DFT results

ordered RhGa0.5Al0.5 (Fm-3m, cubic) was studied in DFT (r2SCAN), where its interband contribution to ε2 at 0.5 eV equals 9.7, its interband contribution to ε2 at 0.75 eV equals 19, its interband contribution to ε2 at 1 eV equals 20, its interband contribution to ε2 at 1.25 eV equals 18, its interband contribution to ε2 at 1.5 eV equals 17 and its interband contribution to ε2 at 2 eV equals 13.
La2CoB10 (Pbam, orthorhombic) was studied in DFT (r2SCAN), where its interband contribution to ε2 at 0.5 eV equals 14, its interband contribution to ε2 at 0.75 eV equals 13, its interband contribution to ε2 at 1 eV equals 14, its interband contribution to ε2 at 1.25 eV equals 11, its interband contribution to ε2 at 1.5 eV equals 12 and its interband contribution to ε2 at 2 eV equals 11.
Within DFT (r2SCAN), Rh6In2N (Fm-3m, cubic) is found to have an interband contribution to ε2 at 3 eV of 17 and an interband contribution to ε2 at 5 eV of 8.3.
CoNiCu (P4/nmm, tetragonal) was studied in DFT (r2SCAN), where its interband contribution to ε2 at 0.5 eV equals 62, its interband contribution to ε2 at 0.75 eV equals 57, its interband contribution to ε2 at 1 eV equals 40, its interband contribution to ε2 at 1.25 eV equals 34, its interband contribution to ε2 at 1.5 eV equals 28 and its interband contribution to ε2 at 2 eV equals 20.
Within DFT (r2SCAN), Hf5MoZn4 (P4/mmm, tetragonal) is found to have an interband contribution to ε2 at 0.5 eV of 64, an interband contribution to ε2 at 0.75 eV of 40, an interband contribution to ε2 at 1 eV of 32, an interband contribution to ε2 at 1.25 eV of 23, an interband contribution to ε2 at 1.5 eV of 22 and an interband contribution to ε2 at 2 eV of 23.
RhZnGa (C2/m, monoclinic) was studied in DFT (r2SCAN), where its interband contribution to ε2 at 3 eV equals 12 and its interband contribution to ε2 at 5 eV equals 10.
Sr2Pd2Al (Fdd2, orthorhombic) was studied in DFT (r2SCAN), where its interband contribution to ε2 at 0.5 eV equals 70, its interband contribution to ε2 at 0.75 eV equals 57, its interband contribution to ε2 at 1 eV equals 36, its interband contribution to ε2 at 1.25 eV equals 28, its interband contribution to ε2 at 1.5 eV equals 19 and its interband contribution to ε2 at 2 eV equals 11.
Within DFT (r2SCAN), Y4ZnAl12 (Im-3m, cubic) is found to have an interband contribution to ε2 at 3 eV of 16 and an interband contribution to ε2 at 5 eV of 7.0.
YCoGa3 (Pm-3m, cubic) was studied in DFT (r2SCAN), where its interband contribution to ε2 at 3 eV equals 19 and its interband contribution to ε2 at 5 eV equals 9.2.
CaTa3S6 (P63/mcm, hexagonal) was studied in DFT (r2SCAN), where its interband contribution to ε2 at 0.5 eV equals 0.59, its interband contribution to ε2 at 0.75 eV equals 0.00, its interband contribution to ε2 at 1 eV equals 0.00, its interband contribution to ε2 at 1.25 eV equals 0.00, its interband contribution to ε2 at 1.5 eV equals 0.00 and its interband contribution to ε2 at 2 eV equals 1.5.
Within DFT (r2SCAN), ScCuIn2 (Cmcm) is found to have an interband contribution to ε2 at 0.5 eV of 34, an interband contribution to ε2 at 0.75 eV of 35, an interband contribution to ε2 at 1 eV of 34, an interband contribution to ε2 at 1.25 eV of 28, an interband contribution to ε2 at 1.5 eV of 30 and an interband contribution to ε2 at 2 eV of 19.
HfRuSn (Pnma, orthorhombic) was studied in DFT (r2SCAN), where its interband contribution to ε2 at 0.5 eV equals 29, its interband contribution to ε2 at 0.75 eV equals 26, its interband contribution to ε2 at 1 eV equals 28, its interband contribution to ε2 at 1.25 eV equals 31, its interband contribution to ε2 at 1.5 eV equals 26 and its interband contribution to ε2 at 2 eV equals 22.
Within DFT (r2SCAN), MgRh3B2 (P6/mmm, hexagonal) is found to have an interband contribution to ε2 at 0.5 eV of 27, an interband contribution to ε2 at 0.75 eV of 26, an interband contribution to ε2 at 1 eV of 26, an interband contribution to ε2 at 1.25 eV of 15, an interband contribution to ε2 at 1.5 eV of 21 and an interband contribution to ε2 at 2 eV of 19.
ThCu4Al8 (I4/mmm, tetragonal) was studied in DFT (r2SCAN), where its interband contribution to ε2 at 0.5 eV equals 113, its interband contribution to ε2 at 0.75 eV equals 96, its interband contribution to ε2 at 1 eV equals 66, its interband contribution to ε2 at 1.25 eV equals 49, its interband contribution to ε2 at 1.5 eV equals 42 and its interband contribution to ε2 at 2 eV equals 27.
Ti3AuO (Cmcm, orthorhombic) was studied in DFT (r2SCAN), where its interband contribution to ε2 at 3 eV equals 13 and its interband contribution to ε2 at 5 eV equals 5.6.
Within DFT (r2SCAN), CuAg8 (Immm, orthorhombic) is found to have an interband contribution to ε2 at 0.5 eV of 5.2, an interband contribution to ε2 at 0.75 eV of 1.4, an interband contribution to ε2 at 1 eV of 0.57, an interband contribution to ε2 at 1.25 eV of 0.30, an interband contribution to ε2 at 1.5 eV of 0.17 and an interband contribution to ε2 at 2 eV of 0.46.
Within DFT (r2SCAN), Ba5Ga5As (P-6m2, hexagonal) is found to have an interband contribution to ε2 at 3 eV of 15 and an interband contribution to ε2 at 5 eV of 4.6.
Within DFT (r2SCAN), Y2Cu6Zn (P-3m1, trigonal) is found to have an interband contribution to ε2 at 0.5 eV of 88, an interband contribution to ε2 at 0.75 eV of 65, an interband contribution to ε2 at 1 eV of 47, an interband contribution to ε2 at 1.25 eV of 38, an interband contribution to ε2 at 1.5 eV of 24 and an interband contribution to ε2 at 2 eV of 12.
MgGa4Al4 (I4/mmm, tetragonal) was studied in DFT (r2SCAN), where its interband contribution to ε2 at 0.5 eV equals 197, its interband contribution to ε2 at 0.75 eV equals 134, its interband contribution to ε2 at 1 eV equals 67, its interband contribution to ε2 at 1.25 eV equals 47, its interband contribution to ε2 at 1.5 eV equals 52 and its interband contribution to ε2 at 2 eV equals 22.
Within DFT (r2SCAN), LaNi6Si4 (P-6m2, hexagonal) is found to have an interband contribution to ε2 at 0.5 eV of 74, an interband contribution to ε2 at 0.75 eV of 48, an interband contribution to ε2 at 1 eV of 23, an interband contribution to ε2 at 1.25 eV of 19, an interband contribution to ε2 at 1.5 eV of 17 and an interband contribution to ε2 at 2 eV of 18.
W2Co3Si (P63/mmc) was studied in DFT (r2SCAN), where its interband contribution to ε2 at 3 eV equals 22 and its interband contribution to ε2 at 5 eV equals 10.
Within r2SCAN+rVV10, NbNi2Se3 (P21/m) is found to have an interband contribution to ε2 at 0.5 eV of 20, an interband contribution to ε2 at 0.75 eV of 13, an interband contribution to ε2 at 1 eV of 8.7, an interband contribution to ε2 at 1.25 eV of 8.2, an interband contribution to ε2 at 1.5 eV of 8.7 and an interband contribution to ε2 at 2 eV of 12.
Within DFT (r2SCAN), LaPdAl5 (P4/mmm) is found to have an interband contribution to ε2 at 3 eV of 16 and an interband contribution to ε2 at 5 eV of 7.2.
Within DFT (r2SCAN), BaMgZn4Al2 (R-3m, rhombohedral) is found to have an interband contribution to ε2 at 0.5 eV of 48, an interband contribution to ε2 at 0.75 eV of 39, an interband contribution to ε2 at 1 eV of 42, an interband contribution to ε2 at 1.25 eV of 38, an interband contribution to ε2 at 1.5 eV of 31 and an interband contribution to ε2 at 2 eV of 26.
VCo2Zn (P4/mmm, tetragonal) was studied in DFT (r2SCAN), where its interband contribution to ε2 at 3 eV equals 27 and its interband contribution to ε2 at 5 eV equals 7.9.
Within DFT (r2SCAN), Sc5Mg4Cu (P4/mmm, tetragonal) is found to have an interband contribution to ε2 at 3 eV of 7.3 and an interband contribution to ε2 at 5 eV of 7.5.
Within DFT (r2SCAN), LiSn2SeS3 (R-3m, rhombohedral) is found to have an interband contribution to ε2 at 3 eV of 4.6 and an interband contribution to ε2 at 5 eV of 9.8.
Y2Cu3ZnGe4 (P-4m2, tetragonal) was studied in DFT (r2SCAN), where its interband contribution to ε2 at 0.5 eV equals 39, its interband contribution to ε2 at 0.75 eV equals 20, its interband contribution to ε2 at 1 eV equals 28, its interband contribution to ε2 at 1.25 eV equals 22, its interband contribution to ε2 at 1.5 eV equals 22 and its interband contribution to ε2 at 2 eV equals 24.
FeAuSn2 (P-3m1, trigonal) was studied in DFT (r2SCAN), where its interband contribution to ε2 at 3 eV equals 15 and its interband contribution to ε2 at 5 eV equals 4.9.
Within DFT (r2SCAN), Np2N3 (Ia-3, cubic) is found to have an interband contribution to ε2 at 0.5 eV of 18, an interband contribution to ε2 at 0.75 eV of 15, an interband contribution to ε2 at 1 eV of 14, an interband contribution to ε2 at 1.25 eV of 10, an interband contribution to ε2 at 1.5 eV of 8.5 and an interband contribution to ε2 at 2 eV of 6.4.
BaAu3In4 (P4/mmm) was studied in DFT (r2SCAN), where its interband contribution to ε2 at 0.5 eV equals 38, its interband contribution to ε2 at 0.75 eV equals 43, its interband contribution to ε2 at 1 eV equals 35, its interband contribution to ε2 at 1.25 eV equals 35, its interband contribution to ε2 at 1.5 eV equals 24 and its interband contribution to ε2 at 2 eV equals 17.
Within DFT (r2SCAN), LaPtZnAl2 (P4/nmm) is found to have an interband contribution to ε2 at 0.5 eV of 49, an interband contribution to ε2 at 0.75 eV of 48, an interband contribution to ε2 at 1 eV of 40, an interband contribution to ε2 at 1.25 eV of 31, an interband contribution to ε2 at 1.5 eV of 26 and an interband contribution to ε2 at 2 eV of 15.